Calculated properties

Within HSE06, Fe_Mg in magnesium sulfide (MgS) in R3m, no. 160 (Wyckoff position 3a (0, 0, 0)) is found to have a (+/0) charge transition level above the VBM of 1.31 eV, a (+/0) charge transition level below the CBM of 3.22 eV, a (0/−) charge transition level above the VBM of 4.29 eV and a (0/−) charge transition level below the CBM of 0.24 eV. Within HSE06, N on O's site in Y6WO12 in R-3 (site 18f at 0.04 0.18 0.89) is found to have a (3+/2+) charge transition level above the VBM of 0.81 eV and a (3+/2+) charge transition level below the CBM of 3.72 eV. Within DD-RSH-CAM, Li_Hg in cinnabar mercury telluride (remark: further charges may be stable) is found to have a (+/−) charge transition level above the VBM of 0.11 eV and a (+/−) charge transition level below the CBM of 0.83 eV. Within r2SCAN, Vac_Ti–F_O in anatase (titanium dioxide) (remark: the host may rearrange around F_O–v_Ti(+1)) is found to have a (+/3−) charge transition level above the VBM of 0.99 eV. Bi_i in dibismuth trimolybdenum dodecaoxide (Bi2Mo3O12) in P2_1/c, no. 14 was studied in r2SCAN with HSE06 band edges (remark: further charges may be stable), where its (3+/2+) charge transition level above the VBM equals 2.70 eV, its (3+/2+) charge transition level below the CBM equals 0.99 eV, its (2+/+) charge transition level above the VBM equals 3.32 eV and its (2+/+) charge transition level below the CBM equals 0.36 eV. Within r2SCAN+rVV10 with HSE06 band edges, Vac_P in black phosphorus is found to have a (0/−) charge transition level above the VBM of 0.02 eV and a (0/−) charge transition level below the CBM of 0.38 eV. Within HSE06, N_S in GeSeS in P2_1/c, no. 14 is found to have a (+/0) charge transition level above the VBM of 0.52 eV, a (+/0) charge transition level below the CBM of 2.10 eV, a (0/−) charge transition level above the VBM of 0.97 eV and a (0/−) charge transition level below the CBM of 1.64 eV. Tl_Ga in a-O0.5714In0.1429Ga0.1429Zn0.1429 (mean of the individual site values) was studied in r2SCAN (remark: the same calculation in HSE06 failed its lab check; a learned potential made the glass), where its (+/0) charge transition level above the VBM equals 0.00 eV, its (0/−) charge transition level above the VBM equals 1.98 eV, its (−/2−) charge transition level above the VBM equals 1.40 eV and its (0/2−) charge transition level above the VBM equals 1.72 eV. Within r2SCAN with HSE06 band edges, interstitial O in Li3NbO4 in P2/c is found to have a (4+/3+) charge transition level above the VBM of 0.15 eV, a (4+/3+) charge transition level below the CBM of 5.33 eV, a (3+/2+) charge transition level above the VBM of 0.55 eV, a (3+/2+) charge transition level below the CBM of 4.93 eV, a (2+/+) charge transition level above the VBM of 0.92 eV and a (2+/+) charge transition level below the CBM of 4.56 eV. Within r2SCAN+rVV10 with HSE06 band edges, Li_Sn in tin(II) monofluorophosphate (SnPO3F) in P2_1/c, no. 14 (remark: further charges may be stable) is found to have a (0/−) charge transition level above the VBM of 1.29 eV and a (0/−) charge transition level below the CBM of 3.16 eV. Within r2SCAN with HSE06 band edges, Vac_N in BaSi6ON8 in Imm2, no. 44 (on the 4c site with fractional coordinates (0.23, 0, 0.44)) (remark: further charges may be stable) is found to have a (+/0) charge transition level above the VBM of 3.71 eV, a (+/0) charge transition level below the CBM of 1.92 eV, a (0/−) charge transition level above the VBM of 3.90 eV, a (0/−) charge transition level below the CBM of 1.73 eV, a (−/2−) charge transition level above the VBM of 4.92 eV and a (−/2−) charge transition level below the CBM of 0.70 eV. Within HSE06, Tl on Al's site in amorphous Al2O3 (mean over sites) (remark: this method failed its lab check; a learned potential made the glass) is found to have a (0/−) charge transition level above the VBM of 3.33 eV, a (0/−) charge transition level below the CBM of 2.13 eV, a (−/2−) charge transition level above the VBM of 2.51 eV, a (−/2−) charge transition level below the CBM of 2.95 eV, a (0/2−) charge transition level above the VBM of 2.92 eV and a (0/2−) charge transition level below the CBM of 2.54 eV. Within r2SCAN with HSE06 band edges, H_i in BeCdSi2P4 in I-4, no. 82 is found to have a (+/−) charge transition level above the VBM of 1.39 eV and a (+/−) charge transition level below the CBM of 0.66 eV. Within DD-RSH-CAM, Hf_i in ordered Hf0.5Zr0.5O2 in Cmmm, no. 65 is found to have a (4+/2+) charge transition level above the VBM of 4.73 eV, a (4+/2+) charge transition level below the CBM of 1.72 eV, a (2+/0) charge transition level above the VBM of 5.57 eV, a (2+/0) charge transition level below the CBM of 0.88 eV, a (0/−) charge transition level above the VBM of 5.61 eV and a (0/−) charge transition level below the CBM of 0.84 eV. Br on Se's site in Mg2TeSe in I-42d was studied in HSE06 (remark: further charges may be stable), where its (+/−) charge transition level above the VBM equals 3.20 eV and its (+/−) charge transition level below the CBM equals 0.07 eV. Within r2SCAN+rVV10 with HSE06 band edges, F_Se in Cd4Te2SeS in I-42m, no. 121 is found to have a (+/−) charge transition level above the VBM of 1.24 eV and a (+/−) charge transition level below the CBM of 0.14 eV. Cr on Ga's site in RbGaCr2O8 in C2/m was studied in r2SCAN with HSE06 band edges (remark: further charges may be stable), where its (2+/+) charge transition level above the VBM equals 0.31 eV, its (2+/+) charge transition level below the CBM equals 3.46 eV, its (+/0) charge transition level above the VBM equals 1.35 eV and its (+/0) charge transition level below the CBM equals 2.41 eV. Within HSE06, N_Se in cubic ruthenium diselenide is found to have a (0/−) charge transition level above the VBM of 0.91 eV and a (0/−) charge transition level below the CBM of 0.36 eV. Mn_Te in Te2SeO7 in Pmn2_1, no. 31 was studied in DD-RSH-CAM, where its (+/0) charge transition level above the VBM equals 0.96 eV, its (+/0) charge transition level below the CBM equals 4.90 eV, its (0/−) charge transition level above the VBM equals 1.13 eV, its (0/−) charge transition level below the CBM equals 4.74 eV, its (−/2−) charge transition level above the VBM equals 5.67 eV and its (−/2−) charge transition level below the CBM equals 0.19 eV. Within r2SCAN with HSE06 band edges, O_i in Ba2CaPd3O6 in Fmmm, no. 69 is found to have a (−/2−) charge transition level above the VBM of 1.80 eV and a (−/2−) charge transition level below the CBM of 1.26 eV. Within HSE06, interstitial C in amorphous MgAl2O4 (mean over sites) (remark: this method failed its lab check; a learned potential made the glass) is found to have a (2+/−) charge transition level above the VBM of 3.37 eV and a (2+/−) charge transition level below the CBM of 1.81 eV. Nb_Mo in AgMoO2(PO4) in P2_1/c, no. 14 (4e (0.38, 0.6, 0.13)) was studied in DD-RSH-CAM (remark: further charges may be stable), where its (+/0) charge transition level above the VBM equals 1.80 eV, its (+/0) charge transition level below the CBM equals 3.02 eV, its (0/−) charge transition level above the VBM equals 1.88 eV and its (0/−) charge transition level below the CBM equals 2.95 eV. F_O in scheelite lanthanum niobate was studied in HSE06, where its (+/0) charge transition level above the VBM equals 4.21 eV and its (+/0) charge transition level below the CBM equals 1.56 eV. Within HSE06, Co on Zn's site in Sr3ZnPtO6 in R-3c is found to have a (+/0) charge transition level above the VBM of 0.46 eV, a (+/0) charge transition level below the CBM of 3.93 eV, a (0/−) charge transition level above the VBM of 3.77 eV and a (0/−) charge transition level below the CBM of 0.62 eV.